Computed values

Formula	Space group	Method	Result
triclinic C10H14O3Se	P-1, #2	r²SCAN+rVV10	volume of the unit cell 493.4 Å³; number of formula units Z 2; volume per atom 8.810 Å³
Sr2FeAgO6	R-3	AM05	volume of the unit cell (hexagonal axes) 362.4 Å³; number of formula units Z 3
tetragonal CaCu2O2	I41/amd, #141	DFT-PBE	volume of the unit cell (20 atoms) 272.4 Å³
ZnCd3Te4	P-43m	PET-OMat-S (machine-learned potential)	volume of the unit cell 276.4 Å³; number of formula units Z 1
rhombohedral In3AlO6	R3, #146	MACE-MPA-0 (machine-learned potential)	volume of the unit cell (hexagonal axes, 30 atoms) 357.0 Å³; volume per atom 11.90 Å³
Pb2CaMoO6	Fm-3m	revTPSS	volume of the unit cell (40 atoms) 573.7 Å³
rhombohedral Al7P2As2Sb3	R3m, #160	PET-OMat-S (machine-learned potential)	volume of the unit cell (hexagonal axes) 1069 Å³; number of atoms in the cell 42; volume per atom 25.44 Å³
monoclinic Hg2Mg3STe4	Cm, #8	DFT-r2SCAN	volume of the unit cell 646.7 Å³; number of atoms in the cell 20